Calculated properties

We ran r2SCAN+rVV10 on Rb2NaCuS2 in Ibam and found that its main component Vzz of the copper EFG tensor is -10.31 10²¹ V/m², its asymmetry parameter of the electric field gradient at the copper site is 0.50, its ⁶³Cu nuclear quadrupole resonance frequency is 28.56 MHz and its magnitude of the electric quadrupole coupling constant of the ⁶³Cu nucleus is 54.86 MHz.
We ran r2SCAN+rVV10 on orthorhombic RbCuS in Pnma, no. 62 and found that its main component Vzz of the copper EFG tensor is -9.47 10²¹ V/m², its asymmetry parameter of the electric field gradient at the copper site is 0.04, its ⁶³Cu nuclear quadrupole resonance frequency is 25.18 MHz and its magnitude of the electric quadrupole coupling constant of the ⁶³Cu nucleus is 50.36 MHz.